Computed values

Q: What does r2SCAN with spin-orbit coupling give for Bi2Te3 (space group P63/mmc)?
A: The E_inv (r2SCAN, negative for inverted bands) is -0.70 eV.